Computed values

PBEsol+DMFT gives SrNiSi (P4/nmm, No. 129) a largest lasting moment of a d shell in the paramagnet of 0.058 μB, a largest instantaneous moment of a d shell of 0.968 μB and a mass enhancement of the quasiparticles of 1.111.
PBEsol+DMFT predicts that LaNiO2 (R-3m) (on the lattice of GdNiO2) has a largest lasting moment of a d shell in the paramagnet of 1.031 μB and a largest instantaneous moment of a d shell of 1.182 μB.
PBEsol+DMFT predicts that V3C2N (Immm) (+1% biaxial strain in the (001) plane) has a largest lasting moment of a d shell in the paramagnet of 0.203 μB, a largest instantaneous moment of a d shell of 1.749 μB and a mass enhancement of the quasiparticles of 1.291.
PBEsol+DMFT predicts that Ti₂WSi₆ (C222, No. 21) has a largest lasting moment of a d shell in the paramagnet of 0.075 μB, a largest instantaneous moment of a d shell of 1.638 μB and a mass enhancement of the quasiparticles of 1.068.
PBEsol+DMFT gives MnCo₄Ga₃ (Pmmm, No. 47) a largest lasting moment of a d shell in the paramagnet of 3.369 μB and a largest instantaneous moment of a d shell of 3.564 μB.
PBEsol+DMFT predicts that the (100) surface of FeNi4Al (C2/m) (11.4 Å film) has a largest lasting moment of a d shell in the paramagnet of 2.221 μB and a largest instantaneous moment of a d shell of 2.560 μB.
PBEsol+DMFT gives Pd6NiAg (P4/mmm) (+1% uniaxial strain along [001], other dimensions held) a largest lasting moment of a d shell in the paramagnet of 0.866 μB and a largest instantaneous moment of a d shell of 1.049 μB.
PBEsol+DMFT gives a Cd(Ge) center in MnGaGe (P4/nmm, No. 129) (1 in 8) a largest lasting moment of a d shell in the paramagnet of 2.047 μB and a largest instantaneous moment of a d shell of 2.652 μB.
PBEsol+DMFT predicts that RbGeVCl₆ (P312, No. 149) has a largest lasting moment of a d shell in the paramagnet of 2.013 μB and a largest instantaneous moment of a d shell of 2.232 μB.
PBEsol+DMFT predicts that Cu2BiO4 (C2/c) has a largest lasting moment of a d shell in the paramagnet of 0.329 μB and a largest instantaneous moment of a d shell of 0.866 μB.
PBEsol+DMFT predicts that L12 VPd₃ has a largest lasting moment of a d shell in the paramagnet of 1.740 μB, a largest instantaneous moment of a d shell of 2.446 μB and a mass enhancement of the quasiparticles of 2.602.
PBEsol+DMFT predicts that Fe₃Al₂Pb (P3̄m1, No. 164) has a largest lasting moment of a d shell in the paramagnet of 0.545 μB, a largest instantaneous moment of a d shell of 1.744 μB and a mass enhancement of the quasiparticles of 1.650.